Computed values

r²SCAN run on AgIn2PSe2 in I-4m2, (001) plane strained biaxially by +1%, remaining dimensions unchanged finished: energy relative to the unstrained structure = 2.002 meV per atom, mean in-plane stress (negative in compression) = 1.150 GPa
r2SCAN+rVV10 run on AgAlS2 (101)/ZnP2 (001) finished: interfacial work of separation = 0.92 J m-2, d_min (film–substrate) = 2.30 angstrom, interfacial dipole shift = 0.70 eV
r2SCAN+U run on La2Ni2O5 in C2/c, T = 300 K finished: lattice thermal conductivity along the a axis within a single 100 nm grain = 2.6 W/(m K), phonon thermal conductivity in the b direction inside one 100 nm grain = 1.8 W/(m K), grain-interior phonon thermal conductivity parallel to c at 100 nm grain size = 2.4 W/(m K)
r²SCAN run on Sc2InAl2 in Cmmm finished: mean net atomic charge of Sc from Bader analysis = 1.33 e, mean net atomic charge of In from Bader analysis = -1.22 e, mean net atomic charge of Al from Bader analysis = -0.72 e
r²SCAN run on SrCa2Ag9 in R-3m finished: imaginary part of the dielectric constant due to interband transitions at 3 eV = 1.9, imaginary part of the dielectric constant due to interband transitions at 5 eV = 4.0
r²SCAN run on Ti2IrSi2 in P4/mbm finished: ΔE_f = -0.96 eV per atom
r2SCAN+rVV10 shifted to the HSE06 gap run on C12H36Cl2P4W in I-42m finished: computed E_onset − E_g = 0.07 eV, threshold energy for direct absorption of 10 per micrometer = 4.45 eV, 589 nm absorption coefficient due to k-conserving transitions = 0.00 per μm, ideal solar conversion efficiency of a 0.5 micron thick PV cell without phonon-assisted absorption = 3.4 %
r2SCAN+rVV10 run on C20H12CuN2O4 in C2/c finished: average atomic basin volume of nitrogen from Bader analysis = 12.3 Å³, average atomic basin volume of hydrogen from Bader analysis = 6.0 Å³, average atomic basin volume of copper from Bader analysis = 11.0 Å³, average atomic basin volume of carbon from Bader analysis = 10.1 Å³, average atomic basin volume of oxygen from Bader analysis = 16.8 Å³
r2SCAN+rVV10 shifted to the HSE06 gap run on K2PbZn2Se4 in C2/m finished: computed E_onset − E_g = 0.70 eV, threshold energy for direct absorption of 10 per micrometer = 3.35 eV, 589 nm absorption coefficient due to k-conserving transitions = 0.00 per μm, ideal solar conversion efficiency of a 0.5 micron thick PV cell without phonon-assisted absorption = 7.3 %
r2SCAN with HSE06 band edges run on Dy2O3 in Ia-3, interstitial Cr (remark: further charges may be stable) finished: ZPL energy for hole capture by the +2 charge state = 3.15 eV, d_FC (hole capture, initial charge state +2) = 1.59 eV, mean phonon energy E_ph for capture of a hole by the +2 charge state = 46 meV, lower-bound Huang-Rhys factor for capture of a hole by the defect with charge +2 = 34.5, classical barrier height E_b for nonradiative h⁺ capture at q = +2 = 0.38 eV, peak emission energy E_em for hole capture at charge +2 (if radiative) = 1.56 eV
r²SCAN run on PdF2 in Pa-3, (111)-oriented surface, 3 F termination above F finished: change in distance of the outermost F atoms from the slab midplane on relaxation = -0.11 angstrom
DD-RSH-CAM run on o-HfO2 in Pca2_1, Hf-site W (W_Hf) (remark: further charges may be stable) finished: emission FWHM at room temperature for hole capture in charge state 0 = 0.69 eV